Computed values

Within DFT-LDA, V2IrRh5 [I4/mmm] (remark: doubtful: it includes the strain energy of another functional's geometry) is found to have an energy of mixing from VIr3 and VRh3 in the Pm-3m structure of -4.819 meV/atom.